First-principles data

Task: estimate the DFT (PBE) result for KO in P-62m.
Answer: cell volume (12 atoms) 226.6 Å³

Q: What does r²SCAN-L give for SiS2-type beryllium dibromide?
A: The cell volume is 336.7 Å³ and the number of formula units Z is 4.

Task: estimate the r2SCAN meta-GGA result for ZnAl₂GeN₄ in No. 6.
Answer: cell volume (8 atoms) 87.34 Å³ and volume per atom 10.92 Å³

Q: What does vdW-DF2 give for YGa₂ in No. 191?
A: The cell volume is 68.54 Å³ and the number of atoms in the cell is 3.